DFT results

When YTaO₄(010) with a Ga(010) overlayer is calculated with r2SCAN+rVV10, the interfacial separation is 1.91 angstrom. We ran r²SCAN on PdSb₂O₆ (P3̄1m, no. 162) and found that its bulk modulus B_0 is 140 GPa. We ran r2SCAN+rVV10 on a hexagonal Sb₂Te(011̄1) slab (P3̄m1, no. 164) (a half-occupied layer of Te termination above Sb) and found that its surface relaxation Δz of the outer Te atoms (relative to the slab center, outward positive) is -0.10 angstrom. When Mo substituting for Hf (Mo_Hf) (next to 6 N) in Hf₂Nb₂CN₃ (P4/mmm, no. 123) (1 in 8) is calculated with MS-B86bl (remark: doubtful: it includes the strain energy of another functional's geometry), the energy of substitution is 3.00 eV. When W₄Ru₂CoCu (Amm2, no. 38) (+2% uniaxial strain along [001]) is calculated with MACE-MPA-0 (machine-learned potential), the atomic volume is 14.4 Å^3/atom. We ran r²SCAN on the (112) surface of La2Pd3AlSi4 (P-4m2) (ending in Pd over Si) and found that its surface relaxation Δz of the outer Pd atoms (relative to the slab center, outward positive) is -0.33 angstrom. We ran r²SCAN on a-Se₀.₅₉Ge₀.₂₃Sb₀.₁₈ (remark: a learned potential made the glass) and found that its static dielectric constant ε_0 is 18.5. We ran HSE06 on Cs₂PaS₃ (Cmcm, no. 63) and found that its theoretical band gap is 1.87 eV. When holes in CdSe (P63mc) is calculated with r2SCAN with spin–orbit coupling (remark: The undoped crystal's own electrons and holes change the coefficient by 10 μV/K or more up to 10¹⁸ per cm³ at 900 K, and the second set's often at heavier doping and lower temperature too. Those values hang on the gap, and on giving electrons and holes the same relaxation time. r2SCAN usually makes a gap too narrow. HSE06 gives these bands a gap of 1.43 eV), the Seebeck coefficient at 600 K and a carrier concentration of 1e+18 cm⁻³ is 602 μV K⁻¹, the Seebeck coefficient at 600 K and a carrier concentration of 1e+19 cm⁻³ is 404 μV K⁻¹, the Seebeck coefficient at 600 K and a carrier concentration of 1e+20 cm⁻³ is 213 μV K⁻¹ and the Seebeck coefficient at 600 K and a carrier concentration of 1e+21 cm⁻³ is 77 μV K⁻¹. When L12 FePd₃ (Pm3̄m, no. 221) is calculated with revPBE, the m_spin(Fe) is 3.39 μB and the m_spin(Pd) is 0.35 μB. Measurements on it find an ordered moment of 2.72 μB (Cu3Au type, for Fe, ordered state) and an ordered moment of 0.51 μB (Cu3Au type, for Pd, ordered state). When a-S₀.₅Ge₀.₃₆Se₀.₁₄ is calculated with r2SCAN+rVV10 (remark: a learned potential made the glass; its conductivities tend to be high), the amorphous limit of thermal conductivity (Cahill–Pohl) at 300 K is 0.36 W/mK, the Cahill–Pohl κ_min in the high-temperature limit is 0.37 W/mK, the v_L is 2.82 km/s and the shear wave speed is 1.62 km/s. When Sr₂RuGa₂ (C2/m, no. 12) is calculated with r²SCAN, the Ru 4d electron count per atom (filled states) is 7.7, the barycentre of the filled part of the Ru 4d band referenced to the Fermi energy is -1.72 eV, the Ga 4s electron count per atom (filled states) is 1.4, the barycentre of the filled part of the Ga 4s band referenced to the Fermi energy is -6.11 eV, the Ga 4p electron count per atom (filled states) is 2.5 and the barycentre of the filled part of the Ga 4p band referenced to the Fermi energy is -1.79 eV.